Within r²SCAN, HoP₅ (P2₁/m) is found to have a highest polar longitudinal frequency of 485 cm-1.

Within PBEsol+U, SrV₃O₇ (Pnma) is found to have a highest polar longitudinal frequency of 1052 cm-1.

Within r2SCAN and r2SCAN+rVV10, ZnInGaTe₂Se₂ (C2) is found to have a highest polar longitudinal frequency of 250 cm-1.

AgMnPO4 (P-1) was studied in r2SCAN+U and HSE06, where its highest polar longitudinal frequency equals 1146 cm-1.